hybrid DFT (HSE06) gives CdGdPtGe2 (F222) a unit cell volume of 391.3 Å³ and a number of atoms in the cell of 20.
r²SCAN+U predicts that LiMnCl3 (P6322) has a unit cell volume (10 atoms) of 199.3 Å³.
DFT (r2SCAN) predicts that ScMn2O5 (Cmcm) has a unit cell volume of 364.5 Å³ and a number of atoms in the cell of 32.
PBEsol+D3(BJ) gives Rb2KAsF6 (Fm-3m) a unit cell volume (40 atoms) of 713.9 Å³ and a volume per atom of 17.85 Å³.